Calculated properties

## Rb₃CdNi₂F₉ (P4/mmm)
PBE+U results
unit cell volume (Z = 1): 233.7 Å³
volume per atom: 15.58 Å³

## LuMgCuAs2 (P3m1)
DFT (r2SCAN) results
unit cell volume (Z = 1): 99.50 Å³